Simulation summary

At the DFT (r2SCAN) level, CaGa2S4 (Cccm) (at 600 K) shows a median phonon mean free path for heat conduction of 8.9 nm, a median group velocity of heat-carrying phonons of 2.7 km/s and a thermal-conductivity-weighted median phonon lifetime of 3.0 ps.
At the DFT (r2SCAN) level, LiNbO3-type ZnGeO₃ (evaluated at temperature T = 300 K) shows a median phonon mean free path for heat conduction of 56 nm, a median group velocity of heat-carrying phonons of 3.9 km/s and a thermal-conductivity-weighted median phonon lifetime of 13 ps.
At the DFT (r2SCAN) level, double perovskite Sr₂YNbO₆ (evaluated at temperature T = 300 K) shows a median phonon mean free path for heat conduction of 22 nm, a median group velocity of heat-carrying phonons of 3.0 km/s and a thermal-conductivity-weighted median phonon lifetime of 6.2 ps.
According to DFT (r2SCAN), double perovskite LiLa₂NbO₆ (evaluated at temperature T = 300 K) has a median phonon mean free path for heat conduction of 18 nm, a median group velocity of heat-carrying phonons of 2.5 km/s and a thermal-conductivity-weighted median phonon lifetime of 5.5 ps.
At the r2SCAN+U level, Ga₄V₂O₉ (P3̄c1, #165) (evaluated at temperature T = 600 K) shows a median phonon mean free path for heat conduction of 8.8 nm, a median group velocity of heat-carrying phonons of 3.8 km/s and a thermal-conductivity-weighted median phonon lifetime of 2.0 ps.
According to DFT (r2SCAN), La₂CuZnAs₂O₂ (P4̄m2, #115) (evaluated at temperature T = 600 K) has a median phonon mean free path for heat conduction of 5.8 nm, a median group velocity of heat-carrying phonons of 2.5 km/s and a thermal-conductivity-weighted median phonon lifetime of 3.3 ps.
At the r2SCAN+rVV10 level, Ba₂P₇Cl (P2₁/m, #11) (evaluated at temperature T = 300 K) shows a median phonon mean free path for heat conduction of 8.0 nm, a median group velocity of heat-carrying phonons of 2.1 km/s and a thermal-conductivity-weighted median phonon lifetime of 4.6 ps.
According to r2SCAN+U, LaNiB3O7 (Cmme) (at 600 K) has a median phonon mean free path for heat conduction of 7.7 nm, a median group velocity of heat-carrying phonons of 3.7 km/s and a thermal-conductivity-weighted median phonon lifetime of 3.2 ps.
According to DFT (r2SCAN), RbCr₃S₃ (P6₃/m, #176) (evaluated at temperature T = 300 K) has a median phonon mean free path for heat conduction of 12 nm, a median group velocity of heat-carrying phonons of 2.0 km/s and a thermal-conductivity-weighted median phonon lifetime of 4.1 ps.
At the DFT (r2SCAN) level, BaTiTeO₆ (P3̄1c, #163) (evaluated at temperature T = 300 K) shows a median phonon mean free path for heat conduction of 21 nm, a median group velocity of heat-carrying phonons of 2.6 km/s and a thermal-conductivity-weighted median phonon lifetime of 9.3 ps.
At the DFT (r2SCAN) level, WAl₄ (Cm, #8) (evaluated at temperature T = 600 K) shows a median phonon mean free path for heat conduction of 15 nm, a median group velocity of heat-carrying phonons of 3.3 km/s and a thermal-conductivity-weighted median phonon lifetime of 4.2 ps.
At the DFT (r2SCAN) level, Sr₂Fe₂OSe₂F₂ (I4/mmm, #139) (evaluated at temperature T = 600 K) shows a median phonon mean free path for heat conduction of 4.5 nm, a median group velocity of heat-carrying phonons of 2.3 km/s and a thermal-conductivity-weighted median phonon lifetime of 2.1 ps.
At the DFT (r2SCAN) level, 2H-AuAlO₂ (evaluated at temperature T = 300 K) shows a median phonon mean free path for heat conduction of 47 nm, a median group velocity of heat-carrying phonons of 3.7 km/s and a thermal-conductivity-weighted median phonon lifetime of 18 ps.
According to DFT (r2SCAN), Cu₂BeSiS₄ (I4̄2m, #121) (evaluated at temperature T = 600 K) has a median phonon mean free path for heat conduction of 51 nm, a median group velocity of heat-carrying phonons of 3.2 km/s and a thermal-conductivity-weighted median phonon lifetime of 13 ps.
At the DFT (r2SCAN) level, RbLiO (Pnma, #62) (evaluated at temperature T = 300 K) shows a median phonon mean free path for heat conduction of 3.5 nm, a median group velocity of heat-carrying phonons of 2.7 km/s and a thermal-conductivity-weighted median phonon lifetime of 1.0 ps.
At the DFT (r2SCAN) level, Cu₂CdSiS₄ (Pmn2₁, #31) (evaluated at temperature T = 300 K) shows a median phonon mean free path for heat conduction of 150 nm, a median group velocity of heat-carrying phonons of 2.3 km/s and a thermal-conductivity-weighted median phonon lifetime of 44 ps.